Task: estimate the hybrid DFT (HSE06) result for LiMgIrO4 in Imma, no. 74.
Answer: sizes of the largest moments within atomic spheres (Ir) 0.88 μB and sizes of the largest moments within atomic spheres (O) 0.25 μB

Task: estimate the hybrid DFT (HSE06) result for Rb2UOCl5 in I4mm, no. 107.
Answer: sizes of the largest moments within atomic spheres (U) 0.77 μB

Q: What does hybrid DFT (HSE06) give for TlTi2Te4 in C2/m, no. 12?
A: The sizes of the largest moments within atomic spheres (Ti) is 0.59 μB.

Task: estimate the hybrid DFT (HSE06) result for BaFe3(PO4)3 in Imma, no. 74.
Answer: sizes of the largest moments within atomic spheres (Fe) 4.10 μB

Q: What does hybrid DFT (HSE06) give for SrYOsO6 in P-31c, no. 163?
A: The sizes of the largest moments within atomic spheres (Os) is 0.44 μB.

Q: What does hybrid DFT (HSE06) give for BaPd2O4 in I41/a?
A: The sizes of the largest moments within atomic spheres (Pd) is 0.42 μB and the sizes of the largest moments within atomic spheres (O) is 0.25 μB.

Task: estimate the hybrid DFT (HSE06) result for Li2CuI4 in P-42m, no. 111.
Answer: sizes of the largest moments within atomic spheres (Cu) 0.46 μB

Q: What does hybrid DFT (HSE06) give for In4Ti3Br12 in Cm, no. 8?
A: The sizes of the largest moments within atomic spheres (Ti) is 1.34 μB.

Q: What does hybrid DFT (HSE06) give for Ce9Ni26P12 in P-6m2, no. 187?
A: The sizes of the largest moments within atomic spheres (Ce) is 1.03 μB and the sizes of the largest moments within atomic spheres (Ni) is 0.79 μB.

Task: estimate the hybrid DFT (HSE06) result for Sr2TiIrO6 in C2/m, no. 12.
Answer: sizes of the largest moments within atomic spheres (Ir) 0.49 μB

Task: estimate the hybrid DFT (HSE06) result for Bi2CuO4 in I4/mmm.
Answer: sizes of the largest moments within atomic spheres (Cu) 0.66 μB
In experiments on Bi2CuO4 (P4/ncc), the ordered moment is 0.63 μB (for Cu, very low temperature).

Q: What does hybrid DFT (HSE06) give for CaSc2VO6 in P1, no. 1?
A: The sizes of the largest moments within atomic spheres (V) is 0.78 μB.